First-principles data

At the DFT-r2SCAN level, amorphous Mo-N (30 at.% N, balance Mo) (remark: a learned potential made the glass; some cells are partly ordered; this method failed its lab check) shows a κ_total(100 K) of 1.91 W m-1 K-1, a κ_total(150 K) of 2.72 W m-1 K-1, a κ_total(200 K) of 3.49 W m-1 K-1, a κ_total(250 K) of 4.25 W m-1 K-1, a κ_total(400 K) of 6.54 W m-1 K-1 and a κ_total(500 K) of 8.09 W m-1 K-1.

At the DFT-r2SCAN level, amorphous Mo0.72Ni0.28 (remark: a learned potential made the glass; this method failed its lab check) shows a κ_total(600 K) of 14.4 W m-1 K-1.

According to DFT-r2SCAN, amorphous Cu0.63N0.16Ti0.14Ni0.07 (remark: a learned potential made the glass; the alloy has partly unmixed; some cells are partly ordered; this method failed its lab check) has a κ_total(100 K) of 2.47 W m-1 K-1, a κ_total(150 K) of 3.54 W m-1 K-1, a κ_total(200 K) of 4.54 W m-1 K-1, a κ_total(250 K) of 5.51 W m-1 K-1, a κ_total(400 K) of 8.34 W m-1 K-1 and a κ_total(500 K) of 10.2 W m-1 K-1.

According to DFT-r2SCAN, amorphous Zr0.68P0.19Si0.08Pt0.05 (remark: a learned potential made the glass; this method failed its lab check) has a κ_total(600 K) of 8.00 W m-1 K-1.

According to DFT-r2SCAN, amorphous Ni0.63Zr0.37 (remark: a learned potential made the glass; this method failed its lab check) has a κ_total(600 K) of 9.37 W m-1 K-1.

According to DFT-r2SCAN, amorphous W0.4Ni0.25P0.25Si0.1 (remark: a learned potential made the glass; this method failed its lab check) has a κ_total(100 K) of 1.50 W m-1 K-1, a κ_total(150 K) of 2.09 W m-1 K-1, a κ_total(200 K) of 2.66 W m-1 K-1, a κ_total(250 K) of 3.22 W m-1 K-1, a κ_total(400 K) of 4.93 W m-1 K-1 and a κ_total(500 K) of 6.10 W m-1 K-1.

According to DFT-r2SCAN, amorphous W64Nb36 (remark: a learned potential made the glass; some cells are partly ordered; this method failed its lab check) has a κ_total(100 K) of 2.50 W m-1 K-1, a κ_total(150 K) of 3.57 W m-1 K-1, a κ_total(200 K) of 4.60 W m-1 K-1, a κ_total(250 K) of 5.61 W m-1 K-1, a κ_total(400 K) of 8.61 W m-1 K-1 and a κ_total(500 K) of 10.6 W m-1 K-1.